Calculated properties

Compound & Space group & Method & Remark & Result \\
\hline
orthorhombic As$_{4}$CaK$_{2}$Rb$_{2}$Sr$_{3}$ & Fmm2 & r2SCAN meta-GGA & - & conventional cell volume (48 atoms) 1821 Å³ \\
TiFeCoSi & F-43m & r2SCAN meta-GGA & - & conventional cell volume (Z = 4) 185.4 Å³; volume per atom 11.59 Å³ \\
orthorhombic HfO$_{4}$V & Pmn2$_{1}$ & DFT-LDA & doubtful & conventional cell volume (Z = 2) 143.0 Å³ \\
NiAs-type CrSe & P6$_{3}$/mmc & r2SCAN meta-GGA & - & conventional cell volume 77.00 Å³; number of atoms in the cell 4; volume per atom 19.25 Å³ \\